Calculated properties

Q: What does r2SCAN give for hexagonal BInNb2 (space group P6_3/mmc, hexagonal) (remark: metallic, and in good metals electrons carry most of the heat)?
A: The bulk over shear modulus is 1.65, the longitudinal sound speed is 5.94 km/s, the transverse sound speed is 3.44 km/s, the mean sound speed is 3.82 km/s, the Debye temperature is 446 K and the minimum lattice thermal conductivity is 1.1 W/(m K).

Q: What does r²SCAN+rVV10 give for trigonal LiMnNaTe2 (space group P3m1, trigonal)?
A: The quadrupole coupling size (Li) is 0.067 MHz, the highest NQR line (Li) is 0.033 MHz, the field gradient Vzz (Mn) is -2.24 ×10²¹ V/m², the field gradient's asymmetry (Mn) is 0.17, the quadrupole coupling size (Mn) is 17.8 MHz and the highest NQR line (Mn) is 5.33 MHz.

Q: What does LDA give for monoclinic Ge2O3Zn (space group P2_1/m, monoclinic) (on the lattice of Sn2ZnO3)?
A: The electron effective mass is 0.59 electron masses.

Task: estimate the r²SCAN+rVV10 result for sodium(100) (Im-3m) on TiTc(100) (Pm-3m).
Answer: work of separation 1.52 J/m², shortest distance across 3.01 Å and contact potential -1.54 eV

Q: What does r2SCAN give for cubic Ce6CoPuTl2 (space group Fm-3m, cubic)?
A: The sizes of spin moments (with spin-orbit coupling, Ce) is 0.26 μB and the sizes of spin moments (with spin-orbit coupling, Co) is 0.32 μB.

Task: estimate the r2SCAN result for Pu2Tc2Ge2C (space group C2/m).
Answer: resistivity times mean free path along worst axis 35.8 ×10⁻¹⁶ Ω m²

Task: estimate the r2SCAN result for cubic Nb3Ta (space group Fm-3m, cubic).
Answer: shear modulus 37 GPa and Young's modulus 105 GPa

Q: What does r2SCAN give for LiCaMgSiN3 (space group C2/m) (at 600 K)?
A: The frequency below which heat is carried (50%) is 107 cm-1 and the frequency below which heat is carried (90%) is 440 cm-1.

Q: What does r2SCAN give for TaMn2Ga5 (space group I4/mmm)?
A: The reflectance (450 nm) is 52 %, the reflectance (550 nm) is 53 %, the reflectance (633 nm) is 58 % and the reflectance (650 nm) is 58 %.

Task: estimate the optB88-vdW result for hexagonal BaGe2Sn3 (space group P6/mmm, hexagonal).
Answer: density of states within about 0.2 eV of the Fermi level 0.472 states/eV per atom

Task: estimate the r2SCAN result for Pd2GaAl4 (space group R-3m).
Answer: resistivity times mean free path along worst axis 16.4 ×10⁻¹⁶ Ω m²

Q: What does r²SCAN + SOC give for Hf2Co5B4 (space group Fmmm)?
A: The magnetic anisotropy constant is 0.35 MJ/m³ and the magnetic anisotropy energy is 0.062 meV per magnetic atom.

Q: What does r²SCAN+rVV10 give for tetragonal I2K2ORb2 (space group I4/mmm, tetragonal)?
A: The calculated least direct gap with spin-orbit coupling is 1.62 eV.

Q: What does r2SCAN give for hexagonal Al6Ge2Ni (space group P-62m, hexagonal)?
A: The permittivity at 633 nm (ε1) is 1.2 and the permittivity at 633 nm (ε2) is 47.

Q: What does r2SCAN give for orthorhombic AsCuO5Zn (space group Pnnm, orthorhombic)?
A: The distance to the next valence band is 0.06 eV.

Q: What does r2SCAN give for hexagonal Ca2In3Mg6 (space group P-62m, hexagonal)?
A: The permittivity at 633 nm (ε1) is -9.9 and the permittivity at 633 nm (ε2) is 15.

Q: What does r2SCAN give for rhombohedral Si3Te4 (space group R-3m, rhombohedral) (on the lattice of Ge3Te4)?
A: The calculated band gap is 0.00 eV.

Q: What does r2SCAN give for cubic Mo7SnW24 (space group Fm-3m, cubic)?
A: The magnetic moment is 0.00 μB per atom.

Q: What does r2SCAN give for irarsite (AsIrS) (space group P2_13, cubic)?
A: The powder d is 2.49 pm/V, the largest d with pump and harmonic polarised alike is 3.40 pm/V, the refractive index is 3.719 and the Miller ratio is 0.001 pm/V.

Q: What does r2SCAN give for trigonal As2BaCeO8 (space group P-3, trigonal)?
A: The field gradient Vzz (As) is -7.61 ×10²¹ V/m², the field gradient's asymmetry (As) is 0.00, the quadrupole coupling size (As) is 57.3 MHz and the highest NQR line (As) is 28.6 MHz.

Task: estimate the r2SCAN result for orthorhombic Ge4Li4Sm3 (space group Immm, orthorhombic).
Answer: electrons per atom (filled shells, Sm 5d) 2.2, band centre from the Fermi level (filled shells, Sm 5d) -1.80 eV, electrons per atom (filled shells, Ge 4s) 1.4, band centre from the Fermi level (filled shells, Ge 4s) -7.88 eV, electrons per atom (filled shells, Ge 4p) 3.4 and band centre from the Fermi level (filled shells, Ge 4p) -1.65 eV

Task: estimate the r2SCAN result for orthorhombic AsCdGeP (space group I2_12_12_1, orthorhombic).
Answer: vibrational free energy (50 K) 34 meV/atom, vibrational free energy (100 K) 30 meV/atom, vibrational free energy (200 K) 10 meV/atom, vibrational free energy (298 K) -19 meV/atom, vibrational free energy (600 K) -152 meV/atom and vibrational free energy (1000 K) -388 meV/atom

Task: estimate the HSE06 result for orthorhombic Bi2O2S (space group Pnnm, orthorhombic).
Answer: electronic permittivity 8.75, refractive index 2.96, birefringence 0.262, reflectance below the gap 0.245 and electronic polarisability 15.5 Å³ per formula unit

Q: What does PET-OMAD-S (machine-learned potential) give for rhombohedral Al5As4In2P3 (space group R3m, rhombohedral)?
A: The shear modulus (Hill average) is 34.36 GPa, the Young's modulus (Hill average) is 88.33 GPa, the elastic constant C11 is 121.8 GPa, the elastic constant C12 is 46.20 GPa, the elastic constant C13 is 37.46 GPa and the elastic constant C33 is 131.1 GPa.

Q: What does r²SCAN+D3 give for α-MnS (space group Fm-3m) (remark: D3 may have made this false)?
A: The calculated band gap is 1.62 eV.

Q: What does r²SCAN+rVV10 give for cubic La3NZn (space group Pm-3m, cubic)?
A: The wavelength (dip in reflectance) is 550 nm and the reflectance (dip in reflectance) is 58 %.

Q: What does r²SCAN + SOC give for rhombohedral P3Sn (space group R-3m, rhombohedral) (remark: The undoped crystal's own electrons and holes change the coefficient by 10 μV/K or more up to 10²¹ per cm³ at 300 K, up to 10²¹ at 600 K and up to 10²¹ at 900 K, and the second set's often at heavier doping and lower temperature too. Those values hang on the overlap, and on giving electrons and holes the same relaxation time. r2SCAN can close a real gap. HSE06 gives these bands no gap)?
A: The undoped Seebeck coefficient (a, 300 K) is 5 μV/K, the undoped Seebeck coefficient (a, 600 K) is 9 μV/K, the undoped Seebeck coefficient (a, 900 K) is 12 μV/K, the undoped Seebeck coefficient (c, 300 K) is 1 μV/K, the undoped Seebeck coefficient (c, 600 K) is 3 μV/K and the undoped Seebeck coefficient (c, 900 K) is 5 μV/K.

Task: estimate the r²SCAN+U and HSE06 result for TiV3O8 (space group P1).
Answer: largest shear thickness coupling k2 1.2 %, largest clamped film e31f 0.57 C/m² and largest harvesting figure 1.7 GPa

Q: What does PBEsol give for trigonal AlBGa2Sb4 (space group P3m1, trigonal) (-1% biaxial strain in the (0001) plane)?
A: The lowest optical phonon at the zone centre (negative if imaginary) is 34.67 cm⁻¹.

Task: estimate the SevenNet-l3i5 (machine-learned potential) result for rhombohedral Mn3Si2 (space group R-3m, rhombohedral).
Answer: lowest optical phonon at the zone centre (negative if imaginary) 67.12 cm⁻¹

Task: estimate the PBEsol result for tetragonal Cu6NZn2 (space group P4/mmm, tetragonal).
Answer: calculated band gap 0.00 eV

Q: What does r2SCAN give for the 155Gd Mössbauer spectrum of CeFeSi-type GdGeTi?
A: The field gradient's asymmetry (Gd) is 0.00.